Simulation summary

r2SCAN+rVV10 gives LiSnIO₆ [P312] a total spin moment of 0.00 μB per formula unit.
r²SCAN gives ThCoC [P42/mmc] a net moment per formula unit of 0.00 μB.